First-principles data

Formula  Space group  Method  Remark  Result
Co3 Ga4 Pt1  R3  r²SCAN  another spin order may be lower  net magnetic moment per formula unit 2.96 μB
FeIr3  P63/mmc  r2SCAN+SOC  not the ground state  magnetic moment 3.30 μB per formula unit
Bi4 In3 Rh3  Im-3m  r2SCAN+rVV10  -  net magnetic moment 0.00 μB/formula unit
Cr1 Ge1 Te3  R-3  r2SCAN+rVV10  -  total spin moment per formula unit 3.0 μB
Pt9 Rh24 Ta7  P-6m2  r²SCAN  the magnetic order is undecided  net moment per formula unit 1.63 μB
Ga1 Ni2 O6 Sb1  R3  r2SCAN+U  -  net magnetic moment per formula unit 0.00 μB
B1 C4 Li1 N4  P-43m  r²SCAN  -  net moment per formula unit 0.00 μB
Cu1 Ni2 O4  Fd-3m  PBEsol  -  total spin moment 0.80 μB per formula unit
RbZnAuTe2  Pbcm  HSE06  -  total spin moment 0.00 μB/formula unit
Co8 Ni1 Ta1 W2  Pmm2  PBEsol  -  total magnetic moment 0.00 μB/formula unit
Co3 Ga2 Ge1  Cmmm  r2SCAN+rVV10  -  net moment per formula unit 1.90 μB
Al4 Cu2 Mn1 Ni1  R-3m  r²SCAN  -  magnetic moment 4.25 μB per formula unit
Ce2SeBr2  R-3m  r2SCAN+rVV10  -  magnetic moment 2.42 μB per formula unit
At1 Gd1 O1  P4/nmm  r2SCAN+rVV10  -  total spin moment per formula unit 0.00 μB
Ba2 Ga8 Ru3  Cmmm  r²SCAN  -  total spin moment 0.00 μB per formula unit
C1 Pb2 Zr2  P-3m1  r²SCAN  the magnetic order is undecided  net magnetic moment per formula unit 0.3 μB